{"compound": "Ga₂Sr₃As₄", "space_group": "C2/c, no. 15", "method": "r²SCANh", "unit-cell volume [Å³]": 971.3, "number of formula units Z": 4}
{"compound": "Al₃GaN₂As₂", "space_group": "P3m1, no. 156", "method": "r²SCAN", "unit-cell volume (8 atoms) [Å³]": 129.8}
{"compound": "Al₃CuPt₄", "space_group": "Fmmm, no. 69", "method": "GGA-PBEsol", "remark": "doubtful: it relaxed to a cell whose proportions differ from the given one's by over 8%", "unit-cell volume [Å³]": 445.4, "number of atoms in the cell": 32}
{"compound": "In5As2Sb3", "space_group": "Imm2", "method": "HSE", "unit-cell volume [Å³]": 645.4, "number of atoms in the cell": 20}
{"compound": "Pt₄Se₃S", "space_group": "I4̄2m, no. 121", "method": "PET-MAD-S 1.6 (machine-learned potential)", "unit-cell volume [Å³]": 335.3, "number of formula units Z": 2}
{"compound": "WHfO₄", "space_group": "I4₁md, no. 109", "method": "PET-OMAD-S (machine-learned potential)", "unit-cell volume [Å³]": 282.8, "number of atoms in the cell": 24}
{"compound": "(NH4)3NaLiAl7SnF30", "space_group": "P1", "method": "HSE", "unit-cell volume [Å³]": 585.2, "number of formula units Z": 1}
{"compound": "Be₂CaNaAs₄", "space_group": "P4mm, no. 99", "method": "r²SCAN+rVV10", "unit-cell volume [Å³]": 151.0, "number of formula units Z": 1}
{"compound": "SrPd2P2", "space_group": "I4/mmm", "method": "GGA-PBE", "unit-cell volume [Å³]": 179.2, "number of atoms in the cell": 10}
{"compound": "Mg₂SiSe₆S", "space_group": "R3, no. 146", "method": "PBE+D3(BJ)", "unit-cell volume (hexagonal axes, Z = 3) [Å³]": 694.1}
{"compound": "CdMg₅Se₆", "space_group": "C2/m, no. 12", "method": "MACE-MPA-0 (machine-learned potential)", "unit-cell volume [Å³]": 512.5, "number of formula units Z": 2}
{"compound": "Al₆Ru", "space_group": "R3̄, no. 148", "method": "LDA", "unit-cell volume (hexagonal axes) [Å³]": 306.3, "number of atoms in the cell": 21, "volume per atom [Å³]": 14.58}
{"compound": "Y2MnTe4", "space_group": "R-3m", "method": "r²SCAN+rVV10", "unit-cell volume (hexagonal axes) [Å³]": 664.0, "number of formula units Z": 3}
{"compound": "SnSr₂O₄", "space_group": "Cmce, no. 64", "method": "SCAN+rVV10", "unit-cell volume [Å³]": 414.0, "number of atoms in the cell": 28, "volume per atom [Å³]": 14.79}
{"compound": "LiKSO₄", "space_group": "R3, no. 146", "method": "HSE", "unit-cell volume (hexagonal axes, 21 atoms) [Å³]": 313.9}
{"compound": "Te₃MoO₁₂", "space_group": "P4/mmm, no. 123", "method": "MACE-MPA-0 (machine-learned potential)", "unit-cell volume [Å³]": 223.5, "number of atoms in the cell": 16}